Simulation summary

Calculations on epsilon-Cu$_3$Sn in Cmcm with r²SCAN yield a unit cell volume (Z = 20) of 1122 Å³.
With r²SCAN, we obtain for the Ba-Pd-Au compound Ba$_2$PdAu$_3$ in Pmm2 a cell volume (6 atoms) of 167.3 Å³ and a volume per atom of 27.88 Å³.
Calculations on ZrSnTe4 in I-4 with LDA yield a cell volume V (12 atoms) of 417.5 Å³.
With r²SCAN, we obtain for AlSiCN in Pmn2$_1$ a cell volume V (Z = 8) of 332.2 Å³.
With r2SCAN+rVV10, we obtain for Sr$_3$(BO$_3$)$_2$ (strontium orthoborate) in R-3c a unit cell volume (hexagonal axes, 66 atoms) of 875.8 Å³.
Calculations on DyTmH$_2$Cl$_4$ in P-6m2 with r2SCAN+rVV10 yield a volume of the conventional unit cell of 151.5 Å³ and a number of atoms in the cell of 8.
With MACE-MPA-0 (machine-learned potential), we obtain for ordered Mg$_{0.25}$Cd$_{0.5}$Zn$_{0.25}$S in P3m1 a volume of the unit cell of 191.8 Å³ and a number of atoms in the cell of 8.
With MACE-MPA-0 (machine-learned potential), we obtain for NiCu3 in R-3m a conventional cell volume (hexagonal axes, 12 atoms) of 140.3 Å³.
With LAK, we obtain for CeSn3 in Pm-3m a cell volume V of 112.9 Å³ and a number of atoms in the cell of 4.
Calculations on V2ReS3Se3 in Cm with r2SCAN+D3(BJ) yield a cell volume V of 334.6 Å³ and a number of atoms in the cell of 18.
Calculations on the magnesium copper gallium selenide Mg$_2$CuGaSe$_4$ in C2 with PET-MAD-S 1.6 (machine-learned potential) yield a volume of the unit cell (16 atoms) of 384.8 Å³ and a volume per atom of 24.05 Å³.
Calculations on Zn$_2$TeS in Cm with r2SCAN+rVV10 yield a conventional cell volume of 375.2 Å³, a number of formula units Z of 4 and a volume per atom of 23.45 Å³.
With revPBE, we obtain for ZnSeO$_3$ (zinc selenite) in Pbca (remark: it relaxed far from the starting structure) a cell volume of 690.0 Å³ and a number of formula units Z of 8.
With HSE06, we obtain for ErMoO$_4$Br in P-1 a unit-cell volume of 492.2 Å³, a number of atoms in the cell of 28 and a volume per atom of 17.58 Å³.
With HSE06, we obtain for RbSrBi in P4/nmm a unit-cell volume of 289.5 Å³ and a number of formula units Z of 2.
With r²SCAN, we obtain for CaRuBN in P4/nmm a unit cell volume of 103.3 Å³ and a number of formula units Z of 2.
With SevenNet-0 (machine-learned potential), we obtain for Tl$_4$H$_3$F in I4/mmm (remark: doubtful: it relaxed to a cell whose proportions differ from the given one's by over 8%) a volume of the conventional unit cell of 316.0 Å³ and a number of formula units Z of 2.
Calculations on NaFeF4 in P21/c with r2SCAN+U yield a unit-cell volume of 307.2 Å³ and a number of atoms in the cell of 24.
With PBEsol, we obtain for Ca$_2$PN$_3$ in Cmce a unit cell volume (Z = 8) of 593.7 Å³.
With r2SCANh, we obtain for Y$_4$Bi$_4$PdSn$_7$O$_{28}$ in P1 a volume of the conventional unit cell of 575.1 Å³ and a number of formula units Z of 1.
With PBEsol, we obtain for the barium manganese copper silicide Ba$_4$MnCuSi$_6$ in Fmm2 (remark: not the ground state) a unit cell volume (Z = 4) of 1185 Å³.
With r2SCAN+rVV10, we obtain for MgAgAl in Imma a unit cell volume of 214.8 Å³ and a number of formula units Z of 4.
Calculations on the sodium cadmium oxide NaCdO in P4/nmm with HSE06 yield a unit cell volume of 266.8 Å³ and a number of formula units Z of 4.
Calculations on the Zr-Ti-Mo compound ZrTiMo in Imma with r²SCAN yield a volume of the unit cell of 221.6 Å³, a number of atoms in the cell of 12 and a volume per atom of 18.47 Å³.